Calculated properties

DFT-HSE06 gives VTlAsO6 (C2, no. 5) a theoretical least direct gap of 2.10 eV.
DFT-HSE06 predicts that Na2Fe(CO3)(SO4) (P21/m) has a theoretical least direct gap of 4.24 eV.
DFT-HSE06 gives CrSeI (Pmmn, no. 59) a theoretical least direct gap of 1.06 eV.
DFT-HSE06 predicts that Cs4Fe3AuAl3H18 (P2/m) has a theoretical least direct gap of 2.74 eV and a theoretical band gap with spin-orbit coupling of 2.71 eV.
DFT-HSE06 gives ordered CaBr0.5Cl1.5 (C2/m, no. 12) a theoretical least direct gap of 6.46 eV and a theoretical band gap with spin-orbit coupling of 6.28 eV.
DFT-HSE06 predicts that Al2HgLi2S5 (C2, no. 5) has a theoretical least direct gap of 3.64 eV.
DFT-HSE06 predicts that Na2NiH6 (Fm-3m) has a theoretical least direct gap of 4.89 eV and a theoretical band gap with spin-orbit coupling of 4.11 eV.
DFT-HSE06 gives cubic potassium cesium antimonide a theoretical least direct gap of 1.77 eV. Experiment gives it a band gap of 1.0 eV.
DFT-HSE06 gives BiY2Rb2O6 (C2/m, no. 12) a theoretical least direct gap of 2.56 eV and a theoretical band gap with spin-orbit coupling of 0.94 eV.
r2SCANh gives La4Si2O7Te3 (I41/amd) a theoretical least direct gap of 2.79 eV, a theoretical band gap with spin-orbit coupling of 2.63 eV, a density of 6.06 g/cm³ and an energy above competing phases of 58 meV/atom.
DFT-HSE06 gives MoTl3Li2F9 (P-3m1, no. 164) a theoretical least direct gap of 2.27 eV.
DFT-r2SCAN gives sodium lithium carbonate (P1, no. 1) a theoretical least direct gap of 5.38 eV.
DFT-HSE06 predicts that calcium tin oxide (R-3, no. 148) has a theoretical least direct gap of 5.08 eV.
DFT-HSE06 gives ThPm3Rb3Se8 (R-3m, no. 166) (remark: 4f levels left out) a theoretical least direct gap of 2.75 eV, a theoretical band gap with spin-orbit coupling of 2.60 eV and a theoretical least direct gap with spin-orbit coupling of 2.60 eV.
DFT-r2SCAN gives Ga2InN3 (Cc, no. 9) a theoretical least direct gap of 1.16 eV.
DFT-HSE06 gives FeTe2O5 (Pna21) a theoretical least direct gap of 2.28 eV and a theoretical band gap with spin-orbit coupling of 2.23 eV.
DFT-HSE06 gives MgTl3Li3Br8 (R-3m, no. 166) a theoretical least direct gap of 3.47 eV, a theoretical band gap with spin-orbit coupling of 2.49 eV and a theoretical least direct gap with spin-orbit coupling of 3.25 eV.
G0W0 from r2SCAN, plus r2SCAN's shift by spin-orbit coupling predicts that vacancy-ordered double perovskite rubidium hexabromostannate(IV) (r2SCAN+rVV10 optimized structure) has a theoretical least direct gap of 3.42 eV.
GW (G0W0 from r2SCAN) gives Be2GeSiAs4 (I-4) a theoretical least direct gap of 1.97 eV, a quasiparticle weight at valence top of 0.79, a quasiparticle weight at conduction bottom of 0.79, a theoretical band gap with spin-orbit coupling of 1.45 eV and a theoretical least direct gap with spin-orbit coupling of 1.87 eV.
DFT-HSE06 predicts that NbRu4Ba6TlO18 (P-3m1, no. 164) has a theoretical least direct gap of 0.71 eV.
DFT-HSE06 gives MnCaNaCl5 (C2/c, no. 15) a theoretical least direct gap of 5.77 eV.
DFT-HSE06 predicts that GaCdSbS (R3m, no. 160) has a theoretical least direct gap of 0.87 eV and a theoretical band gap with spin-orbit coupling of 0.65 eV.
DFT-HSE06 predicts that C2H7K2NO13V2 (P-1, no. 2) has a theoretical least direct gap of 4.19 eV and a theoretical band gap with spin-orbit coupling of 4.19 eV.
DFT-HSE06 predicts that CdEuGeSe4 (Ama2, no. 40) (r2SCAN+rVV10 optimized structure) has a theoretical least direct gap of 1.57 eV. In experiments on CdEuGeSe4 (Ama2), the band gap is 2.25 eV (orthorhombic).
DFT-HSE06 predicts that CrNiTeO6 (P-31c, no. 163) has a theoretical least direct gap of 1.87 eV.
DFT-HSE06 predicts that Cs2ZnRuC6N6 (Fm-3m, no. 225) has a theoretical least direct gap of 6.09 eV and a theoretical band gap with spin-orbit coupling of 5.74 eV.
DFT-HSE06 gives Ba6In2Al10O25 (C2, no. 5) a theoretical least direct gap of 5.06 eV and a theoretical band gap with spin-orbit coupling of 5.03 eV.
DFT-HSE06 predicts that GaNiLiF6 (P4_2nm, no. 102) has a theoretical least direct gap of 6.58 eV.
r2SCANh predicts that KTbO2 (R-3m) (remark: 4f levels left out) has a theoretical least direct gap of 5.49 eV and a theoretical band gap with spin-orbit coupling of 5.21 eV.
DFT-HSE06 gives half-Heusler IrNbGe a theoretical least direct gap of 1.96 eV, a theoretical band gap with spin-orbit coupling of 1.27 eV and a theoretical least direct gap with spin-orbit coupling of 1.86 eV.
DFT-HSE06 gives V3O5F (C2/m, no. 12) a theoretical least direct gap of 0.75 eV.
DFT-HSE06 gives SnKSb (P6_3mc, no. 186) a theoretical least direct gap of 0.79 eV, a density of 4.20 g/cm³ and an energy above competing phases of -37 meV/atom.